DFT results

Am₆ReO₁₂ (space group R-3)
functional: r2SCAN
energy above hull: 23 meV/atom
cohesive energy: 5.90 eV/atom
states at Fermi level: 0.42 per eV per atom
unenhanced Sommerfeld coefficient: 18.8 mJ/(mol K²)
density: 11.04 g/cm³

Sc₃ZrZn₂ (space group P4/mmm)
functional: r2SCAN
energy above hull: 31 meV/atom
cohesive energy: 3.71 eV/atom
states at Fermi level: 0.95 per eV per atom
unenhanced Sommerfeld coefficient: 13.38 mJ/(mol K²)
density: 4.85 g/cm³